SCAN predicts that MgNiP (No. 129) has a volume of 13.8 Å³ per atom.
DFT-r2SCAN gives BaCo2Ga5 (No. 71) a bulk modulus of 60 GPa.
DFT-r2SCAN gives Ru6Zn5Sn (No. 65) (same cell size and shape as Ru6Al5Sn) a mean distance to the nearest neighbour of 2.570 Å and a mean distance from the Zn site to its first shell of neighbours of 2.703 Å.
DFT-r2SCAN predicts that La2CuSn (P21/m) has a sizes of spin moments (with spin-orbit coupling, La) of 0.17 μB and a net spin moment (with spin-orbit coupling) of 0.96 μB per formula unit.
DFT-r2SCAN predicts that the (110) surface of Cu2FeSiSe4 (I-42m) (ending in FeSiSe2 over Se, from the bulk band edges) has a surface electron affinity of 4.57 eV.
r2SCAN+U predicts that AgMgCo2F8 (No. 38) has a bulk modulus of 106 GPa.
r2SCAN+rVV10 predicts that YSnOS2 (No. 129) has an energy of formation of -1.97 eV per atom.
DFT-r2SCAN predicts that MgFe2As2 (P2/c) has a shear modulus of 31 GPa and a Young's modulus of 81 GPa.
DFT-r2SCAN predicts that HfPt9Zn2 (P4/mmm) has a mean Bader charge (Hf) of 2.00 e, a mean Bader charge (Pt) of -0.40 e and a mean Bader charge (Zn) of 0.78 e.
DFT-r2SCAN predicts that VNi14As (P4/mmm) has an energy of formation of -0.05 eV per atom.
DFT-r2SCAN predicts that Cs2LiCr(CN)6 (No. 225) has a distance to the next valence band of its spin of 0.01 eV.
r2SCAN+U+rVV10 gives Rb2CdCrCl6 (No. 139) an energy above hull of 18 meV/atom and a density of 3.44 g/cm³.